Computed values

Within GGA-PBEsol, Al<sub>3</sub>Ga<sub>2</sub>In<sub>2</sub>Sb<sub>7</sub> (space group #160) is found to have an E<sub>f</sub> of -0.09 eV per atom.
Within r2SCAN meta-GGA, Au<sub>2</sub>Sc<sub>3</sub>Y (space group #26) is found to have an E<sub>f</sub> of -0.71 eV per atom.
Within r2SCAN+rVV10, C22H30N4O12Zn3 (space group P-1) is found to have an E<sub>f</sub> of -0.50 eV per atom.
Ca<sub>2</sub>Tl<sub>3</sub>Cl<sub>7</sub> (space group #65) was studied in r2SCAN+rVV10, where its E<sub>f</sub> equals -1.95 eV per atom.
W<sub>2</sub>Si<sub>3</sub>C<sub>5</sub> (space group #156) was studied in GGA-PBEsol, where its E<sub>f</sub> equals 0.20 eV per atom.
NbFe2Pt9 (space group P4/mmm) was studied in r2SCAN meta-GGA, where its E<sub>f</sub> equals -0.45 eV per atom.
Within r2SCAN meta-GGA, V5Mo4Ru (space group P4/mmm) is found to have an E<sub>f</sub> of -0.20 eV per atom.
BiTeO<sub>4</sub> (space group #5) was studied in r2SCAN meta-GGA, where its E<sub>f</sub> equals -1.23 eV per atom.
Within r2SCAN meta-GGA, IrNi<sub>2</sub>Te<sub>4</sub> (space group #12) is found to have an E<sub>f</sub> of -0.18 eV per atom.
Re<sub>2</sub>Mo<sub>6</sub>WC<sub>9</sub> (space group #187) was studied in r2SCAN meta-GGA, where its E<sub>f</sub> equals -0.07 eV per atom.
Within HSE06 hybrid DFT, CrW<sub>8</sub> (space group #139) (remark: doubtful: it includes the strain energy of another functional's geometry) is found to have an E<sub>f</sub> of 0.15 eV per atom.
Zr<sub>2</sub>S<sub>2</sub>SeTe (space group #156) was studied in TM (remark: doubtful: it includes the strain energy of another functional's geometry), where its E<sub>f</sub> equals -1.41 eV per atom.
Within r2SCAN meta-GGA, TmSc<sub>3</sub>B<sub>4</sub>O<sub>12</sub> (space group #2) is found to have an E<sub>f</sub> of -3.30 eV per atom.
MgSiO3 post-perovskite (space group Cmcm) was studied in AM05 (remark: doubtful: it includes the strain energy of another functional's geometry), where its E<sub>f</sub> equals -2.65 eV per atom. Measurements on MgSiO3 (enstatite (α1), Pbca) find a formation enthalpy of -1550 kJ/mol (298 K).
Within r2SCAN meta-GGA, Zn<sub>4</sub>Pt<sub>2</sub>Y (space group #136) is found to have an E<sub>f</sub> of -0.72 eV per atom.
Within GGA-PBEsol, AuAgAs<sub>2</sub>O<sub>4</sub> (space group #6) is found to have an E<sub>f</sub> of -0.67 eV per atom.